{"formula": "InSH", "sg": "Pm", "case": "uniaxial strain ε = +2% along [001]", "xc": "r2SCAN+D3(BJ)", "E(ε) − E(0) [meV atom⁻¹]": 1.413, "σ (uniaxial, tension positive) [GPa]": 1.082}